| Crystal | Symmetry | System | Functional | Result |
|---|---|---|---|---|
| monoclinic IrRhFe<sub>4</sub> | C2/m, monoclinic | - | r²SCAN | energy above the convex hull 7 meV/atom; cohesion energy 5.39 eV atom⁻¹; electronic density of states at the Fermi level N(E<sub>F</sub>) 0.50 per eV per atom; band-structure Sommerfeld coefficient γ<sub>band</sub> 7.02 mJ/(mol K²); mass per unit volume 11.11 g/cm3; formation energy E<sub>f</sub> calculated with spin–orbit coupling (SOC) -0.180 eV atom⁻¹ |
| 1T-vanadium diselenide (VSe2) | - | +2% uniaxial strain along [0001] | PBEsol+DMFT | electronic specific heat coefficient 11.784 mJ/(mol K²) |
| cubic Fe<sub>3</sub>W | Pm-3m, cubic | - | PBEsol+DMFT | electronic specific heat coefficient 28.452 mJ/(mol K²) |
| monoclinic PdMg<sub>2</sub>F<sub>8</sub> | C2/m, monoclinic | - | r²SCAN | C<sub>v</sub>(50 K) 30 J/(mol K); C<sub>v</sub>(100 K) 90 J/(mol K); C<sub>v</sub>(200 K) 178 J/(mol K); C<sub>v</sub>(298 K) 220 J/(mol K); C<sub>v</sub>(600 K) 258 J/(mol K); C<sub>v</sub>(1000 K) 268 J/(mol K) |
| monoclinic GaY<sub>4</sub>Te<sub>2</sub>S | P2/m, monoclinic | - | r²SCAN+rVV10 | energy above the convex hull 24 meV/atom; cohesion energy 5.14 eV atom⁻¹; electronic density of states at the Fermi level N(E<sub>F</sub>) 0.39 per eV per atom; band-structure Sommerfeld coefficient γ<sub>band</sub> 7.44 mJ/(mol K²); mass per unit volume 5.64 g/cm3; formation energy E<sub>f</sub> calculated with spin–orbit coupling (SOC) -1.578 eV atom⁻¹ |
| MoP2 | P21 | - | PBEsol+DMFT | electronic specific heat coefficient 1.443 mJ/(mol K²) |
| tetragonal PdIrRh<sub>6</sub> | P4/mmm, tetragonal | - | r²SCAN | energy above the convex hull 31 meV/atom; cohesion energy 5.46 eV atom⁻¹; electronic density of states at the Fermi level N(E<sub>F</sub>) 1.12 per eV per atom; band-structure Sommerfeld coefficient γ<sub>band</sub> 21.12 mJ/(mol K²); mass per unit volume 13.67 g/cm3; formation energy E<sub>f</sub> calculated with spin–orbit coupling (SOC) 0.015 eV atom⁻¹ |
| Fe6GaAl5 | Cmmm | - | r²SCAN | energy above the convex hull 0.0 meV/atom; cohesion energy 4.30 eV atom⁻¹; electronic density of states at the Fermi level N(E<sub>F</sub>) 0.22 per eV per atom; band-structure Sommerfeld coefficient γ<sub>band</sub> 6.1 mJ/(mol K²); mass per unit volume 5.84 g/cm3 |
| tetragonal SnPdAu | P4/nmm, tetragonal | - | PBEsol+DMFT | electronic specific heat coefficient 3.048 mJ/(mol K²) |
| monoclinic GeIrS<sub>4</sub> | C2/m, monoclinic | - | r²SCAN+rVV10 | energy above the convex hull 90 meV/atom; cohesion energy 4.37 eV atom⁻¹; electronic density of states at the Fermi level N(E<sub>F</sub>) 0.79 per eV per atom; band-structure Sommerfeld coefficient γ<sub>band</sub> 11.22 mJ/(mol K²); mass per unit volume 5.75 g/cm3; formation energy E<sub>f</sub> calculated with spin–orbit coupling (SOC) -0.379 eV atom⁻¹ |
| cubic RhSrP | P2<sub>1</sub>3, cubic | - | r²SCAN | energy above the convex hull 0.0 meV/atom; cohesion energy 4.70 eV atom⁻¹; electronic density of states at the Fermi level N(E<sub>F</sub>) 0.22 per eV per atom; band-structure Sommerfeld coefficient γ<sub>band</sub> 1.56 mJ/(mol K²); mass per unit volume 5.79 g/cm3 |
| tetragonal Al<sub>12</sub>Pt<sub>3</sub>Co | P4/mmm, tetragonal | - | PBEsol+DMFT | electronic specific heat coefficient 20.78 mJ/(mol K²) |